AsK₂Rb in No. 225 by r²SCAN+rVV10 -> theoretical bandgap energy 1.3 eV